First-principles data

We ran derived from r²SCAN and from the RPA on formation and cohesion (on r²SCAN's orbitals) on tetragonal GaBe2CuSe4 (space group I-4) and found that its absolute difference between the RPA and DFT formation energies is 0.08 eV/atom.
When Fr2PuCl6 (space group P-3m1) is calculated with r²SCAN+rVV10, the minimum plutonium–chlorine bond distance d_min is 2.60 Å and the minimum francium–chlorine bond distance d_min is 3.69 Å.
We ran r²SCAN on monoclinic Ga3V4Ta2N3 (space group C2/c) and found that its resistivity–mean free path product along the worst axis is 54.7 ×10⁻¹⁶ Ω m².
When orthorhombic GaPtMgCa (space group Cmc21) is calculated with r²SCAN, the average atomic basin volume of calcium from Bader analysis is 14.5 Å3, the average atomic basin volume of magnesium from Bader analysis is 8.1 Å3, the average atomic basin volume of platinum from Bader analysis is 34.5 Å3 and the average atomic basin volume of gallium from Bader analysis is 25.3 Å3.